Calculated properties

Compound & Space group & Case & Method & Result \\
\hline
V$_2$NiRh & Cmcm, #63 & [100] axis strained uniaxially by +1% & PBEsol+DMFT & electronic specific-heat coefficient γ 17.280 mJ/(mol K²) \\
SrMg$_5$Ga$_2$ & Immm, #71 & - & r2SCAN & convex hull distance ΔE$_{hull}$ 0.0 meV atom⁻¹; E$_{coh}$ 2.25 eV per atom; DOS at E$_F$ 0.38 per eV per atom; bare Sommerfeld coefficient 7.04 mJ/(mol K²); ρ$_{calc}$ 3.01 g/cm3 \\
Cr$_6$Rh$_5$Pt & Immm, #71 & - & r2SCAN & E$_{coh}$ 4.69 eV per atom; DOS at E$_F$ 1.00 per eV per atom; bare Sommerfeld coefficient 28.2 mJ/(mol K²); ρ$_{calc}$ 10.3 g/cm3; formation enthalpy with spin-orbit coupling -0.205 eV per atom \\
CoCu3Au4In4 & P2/m & - & PBEsol+DMFT & electronic specific-heat coefficient γ 15.82 mJ/(mol K²) \\
Ni2IrPd & P4/mmm & - & r2SCAN & convex hull distance ΔE$_{hull}$ 55 meV atom⁻¹; E$_{coh}$ 5.10 eV per atom; DOS at E$_F$ 0.82 per eV per atom; bare Sommerfeld coefficient 7.72 mJ/(mol K²); ρ$_{calc}$ 13.62 g/cm3; formation enthalpy with spin-orbit coupling 0.030 eV per atom \\
VPtS$_3$Se & P3m1, #156 & - & PBEsol+DMFT & electronic specific-heat coefficient γ 30.654 mJ/(mol K²) \\
NiIrB & F$\bar{4}$3m, #216 & - & r2SCAN & convex hull distance ΔE$_{hull}$ 2 meV atom⁻¹; E$_{coh}$ 6.23 eV per atom; DOS at E$_F$ 0.59 per eV per atom; bare Sommerfeld coefficient 4.20 mJ/(mol K²); ρ$_{calc}$ 13.38 g/cm3; formation enthalpy with spin-orbit coupling -0.232 eV per atom \\
Sr$_3$NiGa$_2$ & Pnma, #62 & - & r2SCAN & convex hull distance ΔE$_{hull}$ 68 meV atom⁻¹; E$_{coh}$ 2.93 eV per atom; DOS at E$_F$ 0.87 per eV per atom; bare Sommerfeld coefficient 12.36 mJ/(mol K²); ρ$_{calc}$ 4.27 g/cm3 \\